Formula  Space group  System  Theory  Remark  Result
Cl4 O1 Os1 Tl1  C2/m  -  r2SCAN+rVV10  -  volume 21.5 Å³/atom
Lu2 O12 W3  C2/c  -  r2SCAN  -  strongest infrared line 663 cm-1; strongest infrared line's intensity 3206 km/mol; total infrared intensity 13784 km/mol; highest polar longitudinal frequency 971 cm-1
P1 Ru1 S1  P2_1/c  -  r2SCAN  -  elastic constant (C46) -24.1 GPa
Pnma NdGaO3(100) on I-42d CuGaSe2(110), fit 2  -  -  r2SCAN+rVV10 with HSE06 band edges  4f levels left out  valence offset (film less substrate) -3.43 eV; conduction offset (film less substrate) 0.881 eV
Cs2 Li1 S4 V1  Fddd  -  r2SCAN+rVV10  -  shear modulus 7.8 GPa; Young's modulus 20.4 GPa; Poisson ratio 0.31; density 3.13 g/cm³; hydrostatic bulk modulus 17.2 GPa; universal anisotropy index 1.6
Br8 H2 Rb1 Sb1  P-1  -  r2SCAN+rVV10  -  energy above hull 35 meV/atom; cohesive energy 2.34 eV/atom; density 3.72 g/cm³; formation energy with spin-orbit coupling -0.654 eV/atom
RuIn3(101)/Sr2SnS4(010) junction  -  -  r2SCAN+rVV10 with HSE06 band edges  -  valence offset (film less substrate) 2.46 eV; conduction offset (film less substrate) -0.566 eV
Ca4AsSbO  I4mm  -  AM05  -  theoretical smallest direct gap 1.231 eV
Nb1 Pd8 Ti2  P-1  Au_Pd center (site 1 of 4), on 1 of 24 sublattice sites  HSE06  doubtful: it includes the strain energy of another functional's geometry  substitution energy 0.41 eV
Ge1 O8 Ti3  C222  H_i center, under the most favorable growth conditions for the defect  r2SCAN with HSE06 band edges  further charges may be stable  formation energy with Fermi level at valence band top (charge +1) -2.38 eV; formation energy with Fermi level at valence band top (charge 0) 1.31 eV; formation energy with Fermi level at valence band top (charge -1) 6.22 eV
RuPtAgAl3  Amm2  on the lattice of RuPtCuAl3  HISS+SOC  -  theoretical band gap 0.00 eV
O7 Sr3 Ta1 Ti1  Imm2  -  r2SCAN+U  -  net moment 0.06 μB/atom
As2 Ga2 Sr1  P2/m  (001) slab, terminated by SrGa over As, from the bulk band edges  r2SCAN  -  surface ionization energy 3.31 eV
Hg1 I2 Sn1  R3m  -  HSE06  -  theoretical least direct gap 1.92 eV; theoretical band gap with spin-orbit coupling 1.75 eV; theoretical least direct gap with spin-orbit coupling 1.75 eV
Cl3 K2 Na1  P-3m1  -  HSE06  -  energy of formation -2.02 eV/atom
Cs4 Cu1 O2 Rb1 S1  P4/mmm  -  MACE-MPA-0 (machine-learned potential)  -  energy of formation -1.04 eV/atom
Ba1 Cd2 Ge2  I4/mmm  holes  r2SCAN with spin–orbit coupling  The undoped crystal's own electrons and holes change the coefficient by 10 μV/K or more up to 10²¹ per cm³ at 300 K, up to 10²¹ at 600 K and up to 10²¹ at 900 K, and the second set's often at heavier doping and lower temperature too. Those values, of which some even have their sign reversed, hang on the overlap, and on giving electrons and holes the same relaxation time. r2SCAN can close a real gap  Seebeck coefficient at 900 K (doping 1e+18 per cm³) -7 μV/K; Seebeck coefficient at 900 K (doping 1e+19 per cm³) -7 μV/K; Seebeck coefficient at 900 K (doping 1e+20 per cm³) -5 μV/K; Seebeck coefficient at 900 K (doping 1e+21 per cm³) 8 μV/K
PbC12N4H10Br2  P-1  -  r2SCAN+rVV10  -  energy of formation -0.04 eV/atom
NaLiY2Te4  P2/m  -  r2SCAN+rVV10 shifted to the HSE06 gap  -  refractive index at 589 nm (perpendicular to the ab plane) 2.82; refractive index at 589 nm (along b) 3.09; refractive index at 589 nm (along a) 3.09
F-43m InSb(100) on Fm-3m PbS(100)  -  -  r2SCAN+rVV10  -  work of separation 0.49 J/m²; shortest distance across 2.66 Å
PrOI(001)/InP(100) junction  -  -  r2SCAN+rVV10 with HSE06 band edges  4f levels left out  valence offset (film less substrate) -2.09 eV; conduction offset (film less substrate) 0.849 eV
As1 In3 Se3  Cm  -  r2SCAN+rVV10 and r2SCAN  signs depend on the cell's orientation  piezoelectric strain coefficient (d11) 3.2 pC/N; piezoelectric strain coefficient (d12) 0.2 pC/N; piezoelectric strain coefficient (d13) -0.8 pC/N; piezoelectric strain coefficient (d15) 7.7 pC/N; piezoelectric strain coefficient (d24) 4.7 pC/N; piezoelectric strain coefficient (d26) 1.2 pC/N
film of DyH2(111) on CaO2H2(0001)  -  -  r2SCAN+rVV10  -  shortest distance across 1.49 Å; interface dipole 2.49 eV
Cu3 Ni4 O12 Y1  Im-3  -  r2SCAN+U  -  plasma frequency 2.51 eV; rms Fermi velocity 3.63 ×10⁵ m/s; resistivity times mean free path 31.1 ×10⁻¹⁶ Ω m²; spin polarisation of current 100 %
Ba1 N1 O2 Ta1  P4mm  -  r2SCAN+D3(BJ)-ATM  -  mean electronic relative permittivity 5.489; long-wavelength refractive index (mean over directions) 2.343
Au4 Ba3 In2 Zn2  P-3m1  -  r2SCAN  -  states at Fermi level with spin-orbit coupling 0.56 per eV per atom
L12 Ni3Cu  -  (111) slab  r2SCAN  -  work function 4.95 eV
RbIF2  R-3m  -  r2SCAN with spin–orbit coupling  -  valence spin splitting 0.00 meV; valence spin splitting coefficient α 0.00 eV Å; conduction spin splitting 0.00 meV; conduction spin splitting coefficient α 0.00 eV Å
Na8SnSi6O18  R-3m  -  r2SCAN  -  gap slope with pressure 79.5 meV/GPa; theoretical gap slope with log volume -9.01 eV; theoretical least direct gap slope with log volume -9.25 eV; hydrostatic bulk modulus 113 GPa
C10H22PPt  P-1  -  r2SCAN+rVV10 shifted to the HSE06 gap  -  refractive index at long wavelengths 1.80; electronic permittivity 3.23; refractive index at 589 nm 1.84; birefringence at long wavelengths 0.125; birefringence at 589 nm 0.151; Abbe number 23
Ca1 La1 Ni1 Rh1  Amm2  -  r2SCAN  -  field gradient Vzz (Rh) 5.55 ×10²¹ V/m²; field gradient's asymmetry (Rh) 0.94
Pb1 Sc1  Cmcm  -  PET-OMAD-S (machine-learned potential)  -  lowest optical phonon at the zone centre (negative if imaginary) 48.85 cm⁻¹